Buckingham (force field) predicts that brookite titanium dioxide has a conventional cell volume of 253.5 Å³ and a number of atoms in the cell of 24.
r2SCAN gives tetragonal Ba2 Hf1 O6 Ti1 (P4/mmm) (remark: doubtful: the cells may differ in a second way, such as a distortion that only some of them made, so their differences needn't come from the stated change) a conventional cell volume of 136.4 Å³ and a number of formula units Z of 1.
r2SCAN gives tetragonal Hf1 In1 Pd2 (P4/mmm) a conventional cell volume of 72.43 Å³ and a number of formula units Z of 1.
r2SCAN predicts that tetragonal Pa1 Pt4 Y1 (P4/mmm) has a conventional cell volume of 233.8 Å³ and a number of atoms in the cell of 12.